r²SCAN gives a neutral In vacancy in InAlN2 (space group Pna21) (In-rich) a formation energy of 6.20 eV.
r²SCAN predicts that a neutral O vacancy in Mn2TiO6 (space group P42/mnm) (O-rich) has a formation energy of 2.68 eV.
r²SCAN predicts that a neutral vacancy on the terbium sublattice in TbSiSe3 (space group R-3, no. 148) (Tb-rich) has a formation energy of 7.88 eV.
HSE gives neutral interstitial nickel in NbNiGe2 (space group P4/nmm, no. 129) (32-atom cell, from the pure elements) (remark: doubtful: it includes the strain energy of another functional's geometry) a formation energy of 0.84 eV.
r²SCAN gives a neutral titanium-on-arsenic antisite defect (next to 3 Ti and 3 Zr) in ordered Zr0.75Ti0.25Sb0.5As0.5 (space group P3m1, no. 156) (32-atom cell, from the pure elements) a formation energy of 4.45 eV.
GGA-PBEsol gives a neutral Pd-on-Cu antisite (site 1 of 4) in Sc3PdCu8 (space group P3m1) (36-atom cell, from the pure elements) a formation energy of -0.81 eV.
r2SCAN+D3(BJ)-ATM predicts that a neutral arsenic-on-phosphorus antisite defect (next to 4 Ga) in ordered In0.5Ga0.5P0.5As0.5 (space group P-4m2, no. 115) (32-atom cell, from the pure elements) has a formation energy of 0.03 eV.
LDA predicts that neutral interstitial arsenic in ordered CaCuAs0.5Sb0.5 (space group P-6m2, no. 187) (24-atom cell, from the pure elements) (remark: doubtful: it includes the strain energy of another functional's geometry) has a formation energy of 1.00 eV.
GGA-PBEsol predicts that a neutral vacancy on the calcium sublattice in a sheet of CaO4Cl2 (28-atom cell, from the pure elements) has a formation energy of 8.11 eV.
HSE predicts that a neutral titanium-on-gallium antisite defect (next to 8 Ga and 4 Ti) in Ga6NbTi (space group P4/mmm, no. 123) (32-atom cell, from the pure elements) (remark: doubtful: it includes the strain energy of another functional's geometry) has a formation energy of 0.23 eV.
vdW-DF3-opt1 predicts that a neutral vacancy on the titanium sublattice in TiKS2 (space group R3m, no. 160) (28-atom cell, from the pure elements) (remark: doubtful: it includes the strain energy of another functional's geometry) has a formation energy of 3.02 eV.
r²SCAN gives a neutral S vacancy in BaHfS3 (space group Pnma) (site 4c at 0.5 0.25 0.56, S-rich) a formation energy of 3.75 eV.